Compound, Space group, Method, Remark, Magnetic moment [μB per formula unit]
cubic O3SrV, -, r2SCAN+rVV10, the magnetic order is undecided, 1.0
HfTiW4, "F-43m, No. 216", PBEsol, -, 0.00
CrFePt6, P4/mmm, r2SCAN, other calculations of this phase find no net moment, 8.10
BaBr6CsKMn, "P3m1, No. 156", B1WC, another spin order may be lower, 5.0
I2PbTe, "P2_1/m, No. 11", r2SCAN+rVV10, -, 0.00
S2SrZn, "C2/c, No. 15", r2SCAN, -, 0.00
Na3MgIr2O6, C2/m, r2SCAN, -, 0.00
Cu4K2Se9Y4, "C2/m, No. 12", r2SCAN, -, 0.00
As2CuHo, "P4/nmm, No. 129", r2SCAN, other calculations of this phase find no net moment, 3.90
ThNi2H2, P6/mmm, r2SCAN, -, 0.00
Au3NaTe4Ti, "P-43m, No. 215", r2SCAN+rVV10, -, 0.00
FePS3 (iron phosphorus trisulfide), "C2/m, No. 12", LDA, other calculations of this phase find no net moment, 3.37
GeMn3, "Pm-3m, No. 221", r2SCAN, other calculations of this phase find no net moment, 9.33
NiGaBO4, Pnma, r2SCAN, -, 0.00
GeS2 (germanium disulfide), "I-42d, No. 122", r2SCAN, -, 0.00
As2NaPt2Y, "P6_3/mmc, No. 194", r2SCAN, -, 0.00